Computed values

hexagonal YRbTe$_2$ (P6$_3$/mmc, No. 194) / r²SCAN+rVV10 / magnetic moment: 0.00 μB/atom
Li2MnH5 (Cmcm), no spin / GGA-PBE / mass density: 2.31 g cm⁻³ / cohesive energy (E$_{coh}$): 2.47 eV/atom / D(E$_F$): 0.86 per eV per atom
orthorhombic AuYGd (Pnma, No. 62) / r²SCAN / formation enthalpy: -0.66 eV/atom
Sc2InN3 (P-3m1) / GW (G0W0@PBE) / theoretical minimum vertical band gap: 3.138 eV
tetragonal NaRbO (P4/nmm, No. 129) / r²SCAN, of the electrons alone, at long wavelengths / RI: 1.764 / birefringence Δn: 0.024
trigonal Th$_2$PtOCl (P$\bar{3}$m1, No. 164) / r²SCAN+rVV10 / mass density: 9.91 g cm⁻³ / cohesive energy (E$_{coh}$): 6.88 eV/atom / D(E$_F$): 0.515 per eV per atom
monoclinic GaScN$_2$ (Cm, No. 8) / r²SCAN / theoretical E$_{gap}$: 2.30 eV
hexagonal Ni$_9$Co$_3$Na$_2$Ge$_4$As$_3$ (P$\bar{6}$, No. 174), double counting: fixed, kelvin: 600 / PBEsol+DMFT at 600 K with a fixed double counting / magnetic-ion contribution to the states at the poorer edge of the DMFT gap (0 if there is no gap or a wide band sets it): 0.0 %
tetragonal AlRhSrBa$_2$ (P4/nmm, No. 129) / a learned potential, which relaxed it where DFT didn't / average atomic volume at the MLIP-relaxed geometry: 37.63 Å³ per atom / formation energy from geometry optimization with a machine learning interatomic potential alone: -0.323 eV/atom / MLIP E$_{hull}$ (MLIP-relaxed structure): 133 meV atom⁻¹
rhombohedral W$_3$Zn$_2$O$_8$ (R3m, No. 160) / r²SCAN / mass density: 9.02 g cm⁻³ / decomposition energy ΔE$_d$ (compound minus competing phases): 105 meV atom⁻¹ / cohesive energy (E$_{coh}$): 5.68 eV/atom
monoclinic Ga$_2$Zn$_2$CuV (C2/m, No. 12) / r²SCAN / mass density: 7.49 g cm⁻³ / decomposition energy ΔE$_d$ (compound minus competing phases): 172 meV atom⁻¹ / cohesive energy (E$_{coh}$): 2.89 eV/atom / D(E$_F$): 0.33 per eV per atom
Mg2SiO4 (Fd-3m) / GGA-PBEsol / lowest ω$_{opt}$(Γ) (< 0 if imaginary): 201.8 1/cm / mean phonon thermal conductivity κ$_{ph}$ at a temperature of 300 K: 31.67 W/(m·K) / lattice thermal conductivity (κ$_{xx}$ + κ$_{yy}$ + κ$_{zz}$)/3 at 300 K with one isotope per element: 32.62 W/(m·K) [experimental value: Mg2SiO4 (forsterite, Pnma): thermal conductivity = 5.12 W/(m K)]
NaScS2 (R-3m) / r²SCAN / theoretical minimum vertical gap between the valence and conduction bands: 2.82 eV
cubic SnTc$_2$W (Fm$\bar{3}$m, No. 225) / phonons alone in r²SCAN, at 300 K / 300 K mean free path of conduction electrons: 10.2 nm
cubic SnOs$_2$Th (Fm$\bar{3}$m, No. 225) / HSE06 / theoretical minimum vertical gap between the valence and conduction bands: 0.47 eV
cubic Be$_2$PtLi (Fm$\bar{3}$m, No. 225) / PBEsol with the coupling to phonons / Sommerfeld constant γ: 4.63 mJ/(mol K²)
orthorhombic Tm$_2$BaO$_4$ (Cmcm, No. 63) / GGA-PBE (remark: 4f moments left out) / magnetic moment: 0.00 μB/atom
rock-salt BaS (Fm-3m), +1% biaxial strain in the (001) plane / GW (G0W0@PBE) / theoretical E$_{gap}$: 3.55 eV [experimental value: unstrained BaS (NaCl type, Fm-3m): band gap = 3.81 eV (single crystal, 2 K, indirect, X conduction band to Gamma valence band)]
rhombohedral InSbSeTe$_2$ (R3m, No. 160), 2D sheet, 2 ML / PET-MAD-S 1.6+D3(BJ) (machine-learned potential) / cleaving energy: 0.40 J/m2
trigonal Ga$_4$Te$_3$Se (P3m1, No. 156) / vdW-DF-cx / theoretical E$_{gap}$: 0.43 eV
trigonal NbTa$_4$Ge$_3$B (P$\bar{3}$1m, No. 162), nonmagnetic calculation / GGA-PBE / formation enthalpy: -0.48 eV/atom
cubic SnPdMgLi (F$\bar{4}$3m, No. 216) / GGA-PBEsol / C$_{44}$: 69.82 GPa / Poisson's ratio (Voigt–Reuss–Hill average): 0.286 / longitudinal sound velocity v$_l$ (polycrystalline): 4.657 km/s / transverse sound velocity v$_t$ of the polycrystalline aggregate: 2.549 km/s / θ$_D$ from elastic constants: 331.7 K
rocksalt SrSe (Fm$\bar{3}$m, No. 225) / PET-OMAD-S (machine-learned potential) (remark: without LO-TO splitting) / highest Γ-point phonon frequency: 135 1/cm [experimental value: zone-centre TO phonon = 141 cm⁻¹]
Hg4Te3Se (P-43m) / PET-OMAD-S (machine-learned potential) / cell volume per atom: 33.2 Å³ per atom